Simulation summary

formula & symmetry & functional & states at the Fermi level [per eV per atom] \\
\hline
SrIrO$_{4}$ & Pbcm & r2SCAN & 0.11 \\
Y$_{4}$AlSe$_{3}$ & Cmmm & r2SCAN+rVV10 & 0.37 \\
WIr$_{2}$Pt$_{4}$ & C2/m & r2SCAN & 0.75 \\
RuCuZn$_{3}$ & Cmcm & r2SCAN & 0.37 \\
La$_{2}$NiPd$_{3}$Ge$_{4}$ & P$\bar{4}$m2 & r2SCAN & 0.59 \\
Ca$_{2}$MgIr$_{2}$In$_{3}$ & Cm & r2SCAN & 0.46 \\
MoPt$_{12}$Cu$_{3}$ & P4/mmm & r2SCAN & 0.83 \\
Ca3PdAu3 & C2/m & r2SCAN & 0.32 \\
TiNb$_{3}$Mn$_{4}$ & P4/mmm & r2SCAN & 0.47 \\
ordered Nb$_{2}$W$_{0.5}$Mo$_{2.5}$ & P4/mmm & r2SCAN & 0.55 \\
ThCo$_{2}$Sn$_{2}$ & P4/nmm & r2SCAN & 0.57 \\
Y2Co3NiAs4 & P-4m2 & r2SCAN & 0.38 \\